* rhombohedral Pd2RbTe3 [R-3m], (0001) surface plane: r²SCAN+rVV10 surface ionization energy 3.51 eV
* cubic Sn2Ag3Si3P6 [I-43m], P vacancy: r²SCAN with HSE06 band edges transition level above valence band (0/-1) 0.02 eV, transition level below conduction band (0/-1) 0.49 eV, transition level above valence band (-1/-2) 0.09 eV, transition level below conduction band (-1/-2) 0.42 eV, transition level above valence band (-2/-3) 0.18 eV, transition level below conduction band (-2/-3) 0.33 eV
* monoclinic VK3O3S [P2_1/m], S vacancy, Δμ at the growth limit of lowest defect ΔHf: r²SCAN with HSE06 band edges (remark: further charges may be stable) formation energy with Fermi level in mid gap 0.92 eV
* cubic AlScYMg [F-43m]: r2SCAN density of states within about 0.2 eV of the Fermi level 0.590 states/eV per atom, mean Fermi velocity 3.593 10⁵ m/s, Drude plasma energy (mean over directions) 3.123 eV, resistivity times mean free path, ρλ (mean over directions) 19.68 10⁻¹⁶ Ω m²
* a-Al0.5N0.5, B interstitial, mean value for the sites sampled: r2SCAN (remark: the same calculation in HSE06 failed its lab check in oxides; a learned potential made the glass) transition level above valence band (+3/+2) 1.42 eV, transition level above valence band (+2/+1) 1.16 eV, transition level above valence band (+3/+1) 1.29 eV
* Mg3Hg3Se5Te [P3m1]: LDA calculated band gap 0.00 eV
* orthorhombic V4YLa3O16 [C222]: r2SCAN strongest infrared line 777 cm-1, strongest infrared line's intensity 5662 km/mol, total infrared intensity 23961 km/mol, highest polar longitudinal frequency 947 cm-1
* C13H15ClN2O6 [P21]: r²SCAN+rVV10 energy above hull 309 meV/atom, cohesive energy 4.74 eV/atom, density 1.58 g/cm³
* cubic Pd20Mg3Si6 [Fm-3m]: r2SCAN mean Bader charge (Mg) 1.62 e, mean Bader charge (Pd) -0.54 e, mean Bader charge (Si) 0.98 e
* orthorhombic AlGa3PAs3 [Amm2], +1.5% equibiaxial strain in (001), other strain components zero: PBEsol+D3(BJ) (remark: without LO-TO splitting) highest zone-center phonon 370 cm⁻¹
* rhombohedral Ag6BaF12 [R-3m]: r2SCAN volume 14.6 Å³ per atom
* tetragonal CuNi14W [P4/mmm]: r²SCAN + SOC magnetic anisotropy constant -0.76 MJ/m³, magnetic anisotropy energy -0.069 meV per magnetic atom, spin magnetisation 0.49 T
* triclinic C28H26N2Te2 [P-1]: r²SCAN+rVV10 energy above hull 199 meV/atom, cohesive energy 4.98 eV/atom, density 1.83 g/cm³, formation energy with spin-orbit coupling 0.038 eV/atom
* alpha-PtTi, +3% [001] uniaxial strain: r2SCAN density of states within about 0.2 eV of the Fermi level 0.866 states/eV per atom, mean Fermi velocity 3.664 10⁵ m/s, energy relative to the unstrained cell 10.71 meV/atom, uniaxial stress, positive in tension 7.038 GPa
* a-Si0.36Al0.31La0.25Ta0.08OxNy (N/(N+O) = 0.18): a learned potential density 4.318 g/cm³, number density 73.168 atoms/nm³, mean coordination of the cations 4.979
* orthorhombic germanium(II) telluride [Cmc2_1], (010) surface plane: r²SCAN+D4 surface energy 0.19 J/m²